AlN/Ga0.5625Al0.4375N interface (substrate: AlN(0001)); HSE06 with spin–orbit coupling (remark: this method failed a lab check: barrier for holes); VBO (first layer − the second layer): -0.477 eV
Zn0.9375Mg0.0625Se/AlAs on GaAs(110); HSE06 with spin–orbit coupling; VBO (first layer − the second layer): -0.588 eV; calculated energy gap of the first layer: 2.37 eV; calculated energy gap of the second layer: 1.97 eV
AlN/In0.1875Al0.5Ga0.3125N on GaN(0001); HSE06 with spin–orbit coupling (remark: this method failed a lab check: barrier for holes); VBO (first layer − the second layer): -0.383 eV
Al0.3125Ga0.6875As0.9375P0.0625/Ge interface (substrate: Ge(110)); HSE06 with spin–orbit coupling; VBO (first layer − the second layer): -0.812 eV; calculated energy gap of the first layer: 1.772 eV; calculated energy gap of the second layer: 0.716 eV
BaTiO3/PbTiO3 on PbTiO3(001); a dielectric-dependent hybrid with spin–orbit coupling; VBO (first layer − the second layer): -0.841 eV; calculated energy gap of the first layer: 3.198 eV; calculated energy gap of the second layer: 2.467 eV
Ca0.5Sr0.5SnO3/KTaO3 interface (substrate: SrTiO3(001)); a dielectric-dependent hybrid with spin–orbit coupling; VBO (first layer − the second layer): -0.386 eV; calculated energy gap of the first layer: 4.999 eV; calculated energy gap of the second layer: 3.854 eV
BaTiO3/Ca0.5Pb0.5Hf0.5Ti0.5O3 interface (substrate: GdScO3(001)); a dielectric-dependent hybrid with spin–orbit coupling; VBO (first layer − the second layer): -0.979 eV; calculated energy gap of the first layer: 3.199 eV; calculated energy gap of the second layer: 3.174 eV
Ge/Ga0.6875In0.3125As interface (substrate: GaAs(110)); HSE06 with spin–orbit coupling; VBO (first layer − the second layer): 0.394 eV; calculated energy gap of the first layer: 0.711 eV; calculated energy gap of the second layer: 0.901 eV
Pb0.5Ba0.5SnO3/PbSnO3 interface (substrate: Pb0.5Ba0.5SnO3(001)); a dielectric-dependent hybrid with spin–orbit coupling; VBO (first layer − the second layer): -0.478 eV; calculated energy gap of the first layer: 3.025 eV; calculated energy gap of the second layer: 3.043 eV
SrZrO3/Ca0.5Sr0.5ZrO3 interface (substrate: NdScO3(001)); a dielectric-dependent hybrid with spin–orbit coupling; VBO (first layer − the second layer): -0.003 eV; calculated energy gap of the first layer: 5.878 eV; calculated energy gap of the second layer: 5.998 eV
BaSnO3/YLuO3 on LaScO3(001); a dielectric-dependent hybrid with spin–orbit coupling; VBO (first layer − the second layer): -1.191 eV; calculated energy gap of the first layer: 3.431 eV; calculated energy gap of the second layer: 6.366 eV